[GGA-PBEsol] BaSr₂TiMoO₈ (space group R3m): unit cell volume (hexagonal axes) = 602.3 Å³, number of formula units Z = 3
[PBE+U] PbTi₂VO₇ (space group P2₁/m): unit cell volume = 275.4 Å³, number of formula units Z = 2, volume per atom = 12.52 Å³